First-principles data

[r²SCAN] CaLaMnNbO6 in P2_1: volume of the conventional unit cell (Z = 2) = 255.0 Å³